Computed values

Br8Ca2MgPb (P2/m, no. 10) | hybrid DFT (HSE06) | calculated minimum direct energy gap: 4.67 eV | calculated E_gap with SO coupling: 3.61 eV | calculated lowest direct energy gap with spin–orbit effects: 3.82 eV
ordered Mg0.5Zn0.5Pt3 (Fm-3m, no. 225) | rVV10 | density of states N(E) averaged over approximately E_F ± 0.2 eV: 0.969 states/eV per atom